First-principles data

| formula | space group | system | functional | volume [Å³ per atom] |
|---|---|---|---|---|
| Ba2YZrO6 | C2/m | pressurized to 10 GPa | MACE-MPA-0 (machine-learned potential) | 15.2 |